DFT results

Compound; Space group; Theory; Result
VCrIr₃Ni₃; P6̄m2; PBEsol; cell volume V (8 atoms) 98.30 Å³
Rb₂CdSiTe₂Se₂; Fmm2; r2SCANh; "volume of the conventional unit cell (32 atoms) 1051 Å³; volume per atom 32.85 Å³"